DFT results

r2SCAN meta-GGA gives Pd6NbTe (#123) a niobium 4d density of states at the Fermi energy per eV per niobium atom of 0.65, a palladium 4d density of states at the Fermi energy per eV per palladium atom of 0.28, a tellurium 5s density of states at the Fermi energy per eV per tellurium atom of 0.058 and a tellurium 5p density of states at the Fermi energy per eV per tellurium atom of 0.75. GAM predicts that ZrK2Cs2Se4 (#21) has an electron effective mass m* of 0.54 m_0.